{"formula": "lithium neptunium selenide Li8NpSe6", "sg": "R-3, No. 148", "xc": "r2SCAN meta-GGA", "magnitude of the spin contribution to the neptunium magnetic moment in the presence of SOC [μ_B]": 2.89}
{"formula": "Cs3Bi2 intermetallic", "sg": "C2/c, No. 15", "xc": "r²SCAN+rVV10", "magnitude of the spin contribution to the bismuth magnetic moment in the presence of SOC [μ_B]": 0.00, "total spin magnetization with SOC [μB per formula unit]": 0.00}
{"formula": "scandium plutonium sulfide Sc3PuS6", "sg": "P2_1/m, No. 11", "xc": "r2SCAN meta-GGA", "magnitude of the spin contribution to the plutonium magnetic moment in the presence of SOC [μ_B]": 4.54}
{"formula": "rubidium mercury fluoride Rb3Hg2F9", "sg": "P-3m1, No. 164", "xc": "r2SCAN meta-GGA", "magnitude of the spin contribution to the mercury magnetic moment in the presence of SOC [μ_B]": 0.23}
{"formula": "Ag2SnF8", "sg": "C2/m", "xc": "r2SCAN meta-GGA", "magnitude of the spin contribution to the silver magnetic moment in the presence of SOC [μ_B]": 0.54}
{"formula": "K3Pu3TeS8", "sg": "R-3m, No. 166", "xc": "r²SCAN+rVV10", "magnitude of the spin contribution to the plutonium magnetic moment in the presence of SOC [μ_B]": 4.55, "total spin magnetization with SOC [μB per formula unit]": 14.55}
{"formula": "BaEuMgBi2 intermetallic", "sg": "Cmc2_1, No. 36", "xc": "r²SCAN+rVV10", "magnitude of the spin contribution to the europium magnetic moment in the presence of SOC [μ_B]": 6.88, "total spin magnetization with SOC [μB per formula unit]": 6.98}
{"formula": "Nb2WCo9 intermetallic", "sg": "P4/mmm, No. 123", "xc": "r2SCAN meta-GGA", "magnitude of the spin contribution to the niobium magnetic moment in the presence of SOC [μ_B]": 0.31, "magnitude of the spin contribution to the tungsten magnetic moment in the presence of SOC [μ_B]": 0.27, "total spin magnetization with SOC [μB per formula unit]": 4.57}
{"formula": "Ce2SbO2", "sg": "I4/mmm, No. 139", "xc": "r2SCAN meta-GGA", "magnitude of the spin contribution to the cerium magnetic moment in the presence of SOC [μ_B]": 0.67, "total spin magnetization with SOC [μB per formula unit]": 1.39}
{"formula": "strontium lead chromium fluoride SrPb2CrF8", "sg": "P-1, No. 2", "xc": "r²SCAN+U", "magnitude of the spin contribution to the chromium magnetic moment in the presence of SOC [μ_B]": 3.06, "total spin magnetization with SOC [μB per formula unit]": 4.00}
{"formula": "U2RuGa8 intermetallic", "sg": "P4/mmm, No. 123", "xc": "r2SCAN meta-GGA", "magnitude of the spin contribution to the uranium magnetic moment in the presence of SOC [μ_B]": 2.05, "magnitude of the spin contribution to the ruthenium magnetic moment in the presence of SOC [μ_B]": 0.19}
{"formula": "rubidium lead magnesium chloride RbPbMgCl6", "sg": "P-31c, No. 163", "xc": "r²SCAN+rVV10", "magnitude of the spin contribution to the lead magnetic moment in the presence of SOC [μ_B]": 0.19}
{"formula": "calcium cerium protactinium nitride Ca4CePa3N8", "sg": "R-3m, No. 166", "xc": "r2SCAN meta-GGA", "magnitude of the spin contribution to the cerium magnetic moment in the presence of SOC [μ_B]": 0.68, "magnitude of the spin contribution to the protactinium magnetic moment in the presence of SOC [μ_B]": 0.18}
{"formula": "thorium cobalt germanide ThCo2Ge2", "sg": "I4/mmm, No. 139", "xc": "r2SCAN meta-GGA", "magnitude of the spin contribution to the cobalt magnetic moment in the presence of SOC [μ_B]": 1.03, "total spin magnetization with SOC [μB per formula unit]": 1.90}
{"formula": "lithium barium plutonium oxide Li2Ba2PuO6", "sg": "R-3m, No. 166", "xc": "r2SCAN meta-GGA", "magnitude of the spin contribution to the plutonium magnetic moment in the presence of SOC [μ_B]": 0.00}
{"formula": "CoPaO4", "sg": "P4/nbm", "xc": "r²SCAN+U", "magnitude of the spin contribution to the cobalt magnetic moment in the presence of SOC [μ_B]": 2.91}
{"formula": "Ni4Pd2Pt intermetallic", "sg": "Cmmm, No. 65", "xc": "r2SCAN meta-GGA", "magnitude of the spin contribution to the nickel magnetic moment in the presence of SOC [μ_B]": 0.88, "magnitude of the spin contribution to the palladium magnetic moment in the presence of SOC [μ_B]": 0.21, "magnitude of the spin contribution to the platinum magnetic moment in the presence of SOC [μ_B]": 0.24, "total spin magnetization with SOC [μB per formula unit]": 3.86}
{"formula": "L12 PuPd3", "xc": "r2SCAN meta-GGA", "magnitude of the spin contribution to the plutonium magnetic moment in the presence of SOC [μ_B]": 4.34}
{"formula": "V5WCr4 intermetallic", "sg": "P4/mmm, No. 123", "xc": "r2SCAN meta-GGA", "magnitude of the spin contribution to the chromium magnetic moment in the presence of SOC [μ_B]": 1.67}
{"formula": "Li4Pa3NpSe8", "sg": "R-3m", "xc": "r2SCAN meta-GGA", "magnitude of the spin contribution to the protactinium magnetic moment in the presence of SOC [μ_B]": 1.19, "magnitude of the spin contribution to the neptunium magnetic moment in the presence of SOC [μ_B]": 3.64}
{"formula": "Tl2MoSCl5", "sg": "I4mm, No. 107", "xc": "r²SCAN+U+rVV10", "magnitude of the spin contribution to the molybdenum magnetic moment in the presence of SOC [μ_B]": 0.97, "magnitude of the spin contribution to the sulfur magnetic moment in the presence of SOC [μ_B]": 0.28}
{"formula": "LaTiSb2", "sg": "P4/nmm", "xc": "r²SCAN+rVV10", "magnitude of the spin contribution to the titanium magnetic moment in the presence of SOC [μ_B]": 0.98}
{"formula": "Sr2AgPuO6", "sg": "C2/m", "xc": "r²SCAN+U", "magnitude of the spin contribution to the plutonium magnetic moment in the presence of SOC [μ_B]": 1.22}
{"formula": "potassium yttrium manganese telluride K4Y3MnTe8", "sg": "R-3m, No. 166", "xc": "r²SCAN+rVV10", "magnitude of the spin contribution to the manganese magnetic moment in the presence of SOC [μ_B]": 4.33, "total spin magnetization with SOC [μB per formula unit]": 4.13}
{"formula": "calcium ytterbium antimonide Ca3YbSb3", "sg": "Cc, No. 9", "xc": "r²SCAN+rVV10", "magnitude of the spin contribution to the ytterbium magnetic moment in the presence of SOC [μ_B]": 0.31}
{"formula": "gadolinium mercury oxide Gd2HgO4", "sg": "C2/m, No. 12", "xc": "r2SCAN meta-GGA", "magnitude of the spin contribution to the gadolinium magnetic moment in the presence of SOC [μ_B]": 6.81}
{"formula": "rubidium mercury ruthenium bromide RbHg2RuBr8", "sg": "P-1, No. 2", "xc": "r²SCAN+rVV10", "magnitude of the spin contribution to the ruthenium magnetic moment in the presence of SOC [μ_B]": 0.74, "total spin magnetization with SOC [μB per formula unit]": 0.99}
{"formula": "TlSr2PuBr8", "sg": "P2/m", "xc": "r²SCAN+rVV10", "magnitude of the spin contribution to the plutonium magnetic moment in the presence of SOC [μ_B]": 4.64, "total spin magnetization with SOC [μB per formula unit]": 4.86}
{"formula": "rubidium plutonium vanadium oxide Rb3PuV2O8", "sg": "P-3m1, No. 164", "xc": "r2SCAN meta-GGA", "magnitude of the spin contribution to the plutonium magnetic moment in the presence of SOC [μ_B]": 4.12, "total spin magnetization with SOC [μB per formula unit]": 4.85}
{"formula": "BaWF6", "sg": "C2/m", "xc": "r²SCAN+U", "magnitude of the spin contribution to the tungsten magnetic moment in the presence of SOC [μ_B]": 0.90, "total spin magnetization with SOC [μB per formula unit]": 1.96}
{"formula": "Eu3ThAl8 intermetallic", "sg": "R3m, No. 160", "xc": "r2SCAN meta-GGA", "magnitude of the spin contribution to the europium magnetic moment in the presence of SOC [μ_B]": 6.81, "total spin magnetization with SOC [μB per formula unit]": 7.32}
{"formula": "Ba2BiRuO6", "sg": "Fm-3m", "xc": "r2SCAN meta-GGA", "magnitude of the spin contribution to the ruthenium magnetic moment in the presence of SOC [μ_B]": 1.63}